{"compound": "cubic YbIn(110) deposited on cubic InSb(110)", "method": "r2SCAN+rVV10", "shortest interatomic distance across the interface [angstrom]": 2.91, "interface dipole potential [eV]": -0.54}